First-principles data

| Crystal | Method | p-type Fermi surface complexity factor N_v*K* at 10²⁰ cm⁻³ and 600 K |
|---|---|---|
| WC-type TaAs | Boltzmann transport at a constant relaxation time (r2SCAN's bands fitted to HSE06's, with spin-orbit coupling) | 2.7 |